{"formula": "zinc-blende cadmium telluride", "sg": "F4̄3m, no. 216", "case": "Te-site As", "xc": "HSE06", "remark": "the host may rearrange around As_Te(+1)", "net spin moment (charge +1) [μB]": 0}